First-principles data

BaO₂ in C2/m was studied in AM05, where its conventional cell volume (6 atoms) equals 99.00 Å³.
Within r2SCAN meta-GGA, Co₃GeO₄ in I4̄2m is found to have a conventional cell volume of 184.6 Å³ and a number of atoms in the cell of 16.
zinc-blende SiGe in F4̄3m was studied in WC, where its conventional cell volume equals 171.5 Å³ and its number of formula units Z equals 4.
HgCd₂S₃ in Cmc2₁ was studied in HSE06 hybrid DFT, where its conventional cell volume (Z = 4) equals 617.7 Å³.
Within r2SCAN meta-GGA, stillwellite-type LaGeBO₅ in P3₁ is found to have a conventional cell volume of 293.3 Å³, a number of formula units Z of 3 and a volume per atom of 12.22 Å³.
PtRhTa in P6₃/mmc was studied in PET-MAD-S 1.6 (machine-learned potential), where its conventional cell volume equals 93.65 Å³ and its number of formula units Z equals 2.
Within DFT (PBEsol), Hf₄Si₄Te₃S in I4mm is found to have a conventional cell volume of 478.9 Å³ and a number of atoms in the cell of 24.
Fe₂CrMgB₄ in Pmmm was studied in r2SCAN meta-GGA, where its conventional cell volume equals 72.72 Å³ and its number of formula units Z equals 1.